Calculated properties

At the r²SCAN+rVV10 level, TbHoNCl3 (C2/m) (remark: 4f levels left out) shows a distance to the convex hull of 4 meV/atom and a density of 5.58 g/cc.
According to r²SCAN+rVV10, Na3UGe2Te6 (C2/m) has an effective electron mass in the a direction of 2.6 m0 and an electron m* (∥ b) of 10 m0.
According to r²SCAN+rVV10, SnSb (tin antimonide) (Cmcm) has a real relative permittivity (n² − k²) at 633 nm of -9.7 and an Im(ε) at 633 nm of 23.
According to PBE0, a complex of an aluminum dopant on a zirconium site and a magnesium dopant on a zirconium site in monoclinic zirconia has a binding energy of the complex (Al(Zr)^- + Mg(Zr)^2- ⇌ (Al(Zr)-Mg(Zr))^3-, energy released on pairing) of -0.12 eV.